Computed values

CrFe₂Ir in I4/mmm, No. 139; r2SCAN; magnetic moment 2.9 μB/formula unit
Hg2BF4 in P-3m1; r2SCAN; magnetic moment 0.00 μB/formula unit
Li₂NiCu₂Zn in C2/m, No. 12; r2SCAN; magnetic moment 0.00 μB/formula unit
KLiIr₂Te₄ in P3̄m1, No. 164; r2SCAN; magnetic moment 0.00 μB/formula unit
La₃Fe₂Sb₆ in P2₁/m, No. 11; r2SCAN; magnetic moment 0.00 μB/formula unit
Ba₂NiWO₆ in Fm3̄m, No. 225; PBE; magnetic moment 0.00 μB/formula unit
Ag24P36H in C2/m; r2SCAN (remark: the magnetic order is undecided); magnetic moment 1.00 μB/formula unit
K₂ZnSiTe₄ in I4̄2m, No. 121; r2SCAN; magnetic moment 0.00 μB/formula unit
LuMgRh₂ in Fm3̄m, No. 225; r2SCAN+rVV10; magnetic moment 0.00 μB/formula unit
Mg₄MnRh in P6₂22, No. 180; PBE (remark: another spin order may be lower); magnetic moment 3.94 μB/formula unit
BN in P63/mmc; r2SCAN; magnetic moment 0.00 μB/formula unit
ZrVRu2 in P4/mmm; PBEsol+SOC (remark: another spin order may be lower); magnetic moment 0.66 μB/formula unit